Q: What does GGA-PBE give for AlOI (aluminium oxyiodide) in No. 29?
A: The total spin moment is 0.00 μB per formula unit.

Q: What does HSE06 give for WIr2Co intermetallic in No. 40 (remark: another spin order may be lower)?
A: The total spin moment is 1.65 μB per formula unit.

Q: What does r²SCAN give for Ca2YOsO6 (calcium yttrium osmium oxide) in No. 14?
A: The total spin moment is 0.00 μB per formula unit.

Task: estimate the r²SCAN result for Fe8Pt6CoPd intermetallic in No. 2 (remark: another spin order may be lower).
Answer: total spin moment 29.87 μB per formula unit

Q: What does r2SCAN+rVV10 give for CaMg5Bi4 in P-3m1?
A: The total spin moment is 0.00 μB per formula unit.

Q: What does r²SCAN give for Ga3Cd4Cu2LiS10 in No. 5?
A: The total spin moment is 0.00 μB per formula unit.

Task: estimate the PBE+U result for K3MnSn2O7 (potassium manganese tin oxide) in No. 15.
Answer: total spin moment 0.00 μB per formula unit

Task: estimate the r²SCAN result for SrNi5 intermetallic in No. 62.
Answer: total spin moment 2.79 μB per formula unit